Ni$_3$As$_4$O$_6$F$_6$ [I$\bar{4}$3m] by PBE+U -> volume of the conventional unit cell (Z = 2) 520.2 Å³